Computed values

With EAM (force field), we obtain for Au5Pd (space group R32) a volume of the unit cell (hexagonal axes) of 299.6 Å³ and a number of atoms in the cell of 18. With PBE, we obtain for Cd4SSe3 (space group Cm) a volume of the unit cell of 462.3 Å³ and a number of atoms in the cell of 16. Calculations on Sr3CaO12 (space group C2) with r2SCAN yield a volume of the unit cell of 441.6 Å³ and a number of formula units Z of 2. With SevenNet-l3i5 (machine-learned potential), we obtain for Sr2HfZrO6 (strontium hafnium zirconium oxide) (space group P4/mmm, tetragonal) a volume of the unit cell of 144.9 Å³ and a number of formula units Z of 1. With PBEsol, we obtain for Hf2AuAg3 intermetallic (space group P4mm, tetragonal) a volume of the unit cell of 107.6 Å³, a number of atoms in the cell of 6 and a volume per atom of 17.94 Å³. Calculations on WAg2 intermetallic (space group Immm, orthorhombic) with PBEsol yield a volume of the unit cell of 96.71 Å³ and a number of atoms in the cell of 6. Calculations on SrLa2Cu6 intermetallic (space group P6/mmm, hexagonal) with r2SCAN yield a volume of the unit cell (9 atoms) of 191.0 Å³ and a volume per atom of 21.22 Å³. With HSE06, we obtain for KTaSe2 (potassium tantalum selenide) (space group P6_3/mmc, hexagonal) a volume of the unit cell of 179.4 Å³ and a number of atoms in the cell of 8.